Calculated properties

compound  symmetry  system  functional  remark  surface electron affinity (EA) [eV]
PbFCl-type NdSF(100) slab  -  top layer NdSF, then NdSF, from the bulk band edges  HSE06  4f levels left out  3.94
Rb3Cr(OH)6(01-12) slab  R-3c  top layer half a layer of Rb, then H, from the bulk band edges  HSE06  -  -0.19